Computed values

DFT-r2SCAN predicts that CuPdMgY [No. 216] has a cell volume of 298.1 Å³ and a number of formula units Z of 4.
vdW-DF-cx predicts that hafnium silicate [No. 51] has a cell volume (12 atoms) of 277.1 Å³.
BLYP predicts that Mg4SSe2Te [No. 42] has a cell volume V of 909.8 Å³ and a number of atoms in the cell of 32.
optB86b-vdW gives SnCdNa2 [No. 194] a volume of the conventional unit cell (Z = 2) of 218.1 Å³.
DFT-r2SCAN gives Sr2Ca5 [C2/c] a unit cell volume of 1321 Å³ and a number of formula units Z of 4.
r²SCAN+rVV10 predicts that Sn2Mg6NaK2RbO12 [No. 63] has a conventional cell volume of 1116 Å³, a number of formula units Z of 4 and a volume per atom of 11.63 Å³.
PET-MAD-S 1.6 (machine-learned potential) predicts that PdMoGe [No. 129] has a volume of the conventional unit cell of 93.99 Å³ and a number of atoms in the cell of 6.
optB86b-vdW gives beta-gallium(II) sulfide a unit-cell volume of 175.0 Å³ and a number of atoms in the cell of 8.
MACE-MPA-0 (machine-learned potential) predicts that AgCuLa2Ca2P4 [No. 8] has a cell volume of 492.4 Å³, a number of formula units Z of 2 and a volume per atom of 24.62 Å³.
PET-MAD-S 1.6 (machine-learned potential) gives NaKRbSb [No. 186] a unit cell volume of 319.4 Å³ and a number of atoms in the cell of 8.
HISS predicts that Sn2Pb2SSe3 [No. 25] has a conventional cell volume (8 atoms) of 222.2 Å³.
EAM (force field) gives W8Ta [No. 139] a unit cell volume of 288.6 Å³ and a number of atoms in the cell of 18.
SevenNet-0 (machine-learned potential) predicts that Ti5ZrO3 [No. 157] has a conventional cell volume of 115.4 Å³ and a number of atoms in the cell of 9.
r²SCAN+rVV10 gives AlN2H6F3 [No. 12] a volume of the unit cell of 183.1 Å³ and a number of formula units Z of 2.
r²SCAN+rVV10 gives BiZnSrSb [No. 139] a cell volume V of 454.9 Å³, a number of atoms in the cell of 16 and a volume per atom of 28.43 Å³.
MACE-MPA-0 (machine-learned potential) gives Hf2CaBaO6 [No. 44] a unit cell volume of 280.2 Å³ and a number of formula units Z of 2.
DFT-r2SCAN gives bcc tantalum a volume of the unit cell of 36.23 Å³ and a number of atoms in the cell of 2.
HSE06+D3 gives Mo2CCl2 [No. 164] a unit cell volume of 78.95 Å³ and a number of formula units Z of 1.
DFT-PBE predicts that cinnabar mercury telluride [No. 152] has a unit cell volume (6 atoms) of 202.8 Å³.
r²SCAN+rVV10 predicts that GeSi2O6 [No. 62] has a cell volume V of 304.6 Å³, a number of formula units Z of 4 and a volume per atom of 8.460 Å³.
rMS-RPBEl gives Ni5Cr [No. 216] (remark: not the ground state) a volume of the conventional unit cell of 279.2 Å³ and a number of atoms in the cell of 24.
HSEsol predicts that hexagonal Na3Sb [P63/mmc] has a cell volume (8 atoms) of 229.0 Å³.
DFT-HSE06 gives tritin tetroxide [No. 14] a volume of the conventional unit cell (14 atoms) of 235.9 Å³.
PBE+D3(BJ) gives AlGaAsSb [No. 156] a unit-cell volume (4 atoms) of 103.0 Å³.
r²SCAN+U+rVV10 predicts that NiSr2O2Br2 [No. 139] has a cell volume of 268.5 Å³ and a number of formula units Z of 2.
PET-OMAD-S (machine-learned potential) gives ordered Hf0.5Zr0.5O2 [No. 4] a conventional cell volume (12 atoms) of 132.8 Å³ and a volume per atom of 11.06 Å³.
DFT-r2SCAN predicts that Ni16Mn3Cr3Si7 [No. 160] has a volume of the conventional unit cell (hexagonal axes, 87 atoms) of 1009 Å³ and a volume per atom of 11.60 Å³.
PW91 gives tetragonal BaTiO3 [P4mm] a volume of the unit cell of 66.57 Å³ and a number of formula units Z of 1.
DFT-HSE06 gives BiSmO4 [No. 88] a volume of the unit cell of 331.4 Å³ and a number of atoms in the cell of 24.
DFT-r2SCAN gives Ag2BrI [No. 123] a volume of the unit cell of 106.0 Å³, a number of formula units Z of 1 and a volume per atom of 26.50 Å³.
DFT-PBEsol predicts that potassium hexafluoroarsenate [No. 148] has a unit cell volume (hexagonal axes) of 342.3 Å³, a number of formula units Z of 3 and a volume per atom of 14.26 Å³.
DFT-PBEsol predicts that Ta2SnBa3O9 [No. 164] has a unit cell volume of 229.8 Å³ and a number of atoms in the cell of 15.